DFT results

GGA-PBEsol gives wurtzite CdTe (P63mc) a cell volume V of 135.5 Å³, a number of atoms in the cell of 4 and a volume per atom of 33.87 Å³.

r2SCAN meta-GGA gives Ti5Ru7 (P-3m1) a cell volume V (Z = 1) of 183.2 Å³.

PET-OMat-S+D3(BJ) (machine-learned potential) gives gamma-InSe a cell volume V (hexagonal axes, 12 atoms) of 351.5 Å³.

GGA-PBEsol predicts that HfW3Se8 (P1) has a cell volume V (Z = 1) of 232.4 Å³ and a volume per atom of 19.37 Å³.

EAM (force field) predicts that Au2Ag3 (R-3m) has a cell volume V (hexagonal axes) of 252.5 Å³ and a number of formula units Z of 3.

PET-OMat-S (machine-learned potential) gives Ge2SiC (P3m1) a cell volume V of 66.84 Å³ and a number of atoms in the cell of 4.

HSE06 hybrid DFT gives Sc2Mn2SiGe (Pmn2_1) (remark: not the ground state) a cell volume V of 214.1 Å³ and a number of formula units Z of 2.

r2SCAN+rVV10 gives MnSn2SbS5 (Cmc2_1) a cell volume V (Z = 4) of 851.0 Å³.

MACE-MPA-0 (machine-learned potential) gives Ca2AuPd (P4/mmm) a cell volume V of 92.08 Å³, a number of formula units Z of 1 and a volume per atom of 23.02 Å³.

GGA-PBEsol predicts that LaTlS2 (R-3m) has a cell volume V (hexagonal axes, Z = 3) of 336.4 Å³.

SevenNet-0 (machine-learned potential) gives Zr4Zn3In (P4/mmm) a cell volume V (Z = 1) of 157.0 Å³.

r2SCAN+rVV10 predicts that Zn(O2)F2 (P2/c) has a cell volume V of 133.7 Å³ and a number of formula units Z of 2.